AlCuMg₂Se₄ (space group #121), -3% biaxial strain in the (100) plane by HSE06 (remark: without LO-TO splitting) => highest Γ-point phonon frequency 366 1/cm